First-principles data

When monoclinic VSnPtSe6 (No. 8) (spins alternating (001) planes) is calculated with r²SCAN+D3(BJ) (remark: doubtful: it includes the strain energy of another functional's geometry), the energy relative to the ferromagnetically initialized configuration is 14.64 meV per V atom.